Calculated properties

r2SCAN+U run on Ba3Ti2VO8 (P-3m1) finished: ΔE_hull = 26 meV per atom, calculated density = 5.24 g/cm^3
r2SCAN run on trigonal IrAgCaF₆ (P-31c) finished: ΔE_hull = 74 meV per atom, cohesion energy = 4.25 eV/atom, calculated density = 5.55 g/cm^3, ΔHf (incl. SOC) = -2.330 eV/atom
r2SCAN+rVV10 run on C14H12InN5O8 (Aea2) finished: ΔE_hull = 241 meV per atom, cohesion energy = 5.06 eV/atom, calculated density = 1.96 g/cm^3
r2SCAN run on half-Heusler ZnLiAs finished: ΔE_hull = 0.0 meV per atom, cohesion energy = 2.60 eV/atom, calculated density = 4.75 g/cm^3; vs experiment: density 4.58 g/cm³ (zincblende)
r2SCAN run on rhombohedral Ga₂O₃ (R-3) finished: ΔE_hull = 88 meV per atom, cohesion energy = 4.84 eV/atom, calculated density = 6.17 g/cm^3; vs experiment: Ga2O3 (C2/m): cohesive energy 4.94 eV per atom (heats of formation); Ga2O3 (alpha, R-3c): density 6.44 g/cm³
r2SCAN+U run on trigonal Mn₂SrF₆ (P-31m) finished: ΔE_hull = 37 meV per atom, calculated density = 3.76 g/cm^3
r2SCAN run on monoclinic Y₂TlNa₃O₆ (C2/m) finished: ΔE_hull = 26 meV per atom, cohesion energy = 4.96 eV/atom, calculated density = 5.54 g/cm^3, ΔHf (incl. SOC) = -2.406 eV/atom
r2SCAN run on orthorhombic TaO₅As (Pnma) finished: ΔE_hull = 9 meV per atom, cohesion energy = 5.79 eV/atom, calculated density = 5.05 g/cm^3, ΔHf (incl. SOC) = -2.214 eV/atom
r2SCAN run on Ba2YF7 (C2/c) finished: ΔE_hull = 39 meV per atom, cohesion energy = 5.73 eV/atom, calculated density = 5.45 g/cm^3
r2SCAN+rVV10 run on orthorhombic Tl₂O₂BrCl (Pmm2) finished: ΔE_hull = 1 meV per atom, cohesion energy = 3.01 eV/atom, calculated density = 7.03 g/cm^3, ΔHf (incl. SOC) = -0.778 eV/atom
r2SCAN+U run on rhombohedral VAl₂GaO₆ (R3) finished: ΔE_hull = 38 meV per atom, calculated density = 4.89 g/cm^3
r2SCAN+rVV10 run on monoclinic C₁₂H₁₂B₂F₄N₄O (P2₁) finished: ΔE_hull = 214 meV per atom, cohesion energy = 5.15 eV/atom, calculated density = 1.65 g/cm^3
r2SCAN run on triclinic Mo₄SrBa₃O₁₆ (P1) finished: ΔE_hull = 5 meV per atom, cohesion energy = 5.92 eV/atom, calculated density = 4.86 g/cm^3
r2SCAN run on CrVO4-type AlPO₄ finished: ΔE_hull = 55 meV per atom, cohesion energy = 5.86 eV/atom, calculated density = 3.49 g/cm^3; vs experiment: AlPO4 (phase not stated): density 2618 kg/m³ (single crystal)
r2SCAN+U run on orthorhombic PuBaRb₂O₅ (Immm) finished: ΔE_hull = 20 meV per atom, calculated density = 6.06 g/cm^3
r2SCAN run on Rb3InO3 (C2/m) finished: ΔE_hull = 8 meV per atom, cohesion energy = 3.40 eV/atom, calculated density = 4.49 g/cm^3
r2SCAN+rVV10 run on hexagonal AgLa₃GeTe₇ (P6₃) finished: ΔE_hull = 4 meV per atom, cohesion energy = 4.36 eV/atom, calculated density = 6.50 g/cm^3, ΔHf (incl. SOC) = -1.237 eV/atom
r2SCAN run on TlAsClF3 (P-1) finished: ΔE_hull = 0.0 meV per atom, cohesion energy = 3.39 eV/atom, calculated density = 4.88 g/cm^3, ΔHf (incl. SOC) = -1.874 eV/atom
r2SCAN+rVV10 run on monoclinic C₁₈H₈F₂S₂ (P2₁/c) finished: ΔE_hull = 198 meV per atom, cohesion energy = 5.60 eV/atom, calculated density = 1.71 g/cm^3
r2SCAN run on orthorhombic Tm₂S₃ (Pnma) (remark: 4f levels left out) finished: ΔE_hull = 29 meV per atom, calculated density = 7.00 g/cm^3; vs experiment: density 6.83 g/cm³ (III, Sb2S3 type, single crystal, directly measured density)
r2SCAN+rVV10 run on orthorhombic C₈H₂Cl₂N₂O₂ (Pnma) finished: ΔE_hull = 306 meV per atom, cohesion energy = 5.39 eV/atom, calculated density = 1.77 g/cm^3
r2SCAN run on trigonal ZnHgMgF₆ (P-31c) finished: ΔE_hull = 29 meV per atom, cohesion energy = 3.64 eV/atom, calculated density = 5.77 g/cm^3, ΔHf (incl. SOC) = -2.643 eV/atom
r2SCAN+U run on CrMgNa₂F₇ weberite finished: ΔE_hull = 0.0 meV per atom, calculated density = 3.15 g/cm^3
r2SCAN+rVV10 run on cubic LuAgCs₂Cl₆ (Fm-3m) finished: ΔE_hull = 0.0 meV per atom, cohesion energy = 3.93 eV/atom, calculated density = 4.33 g/cm^3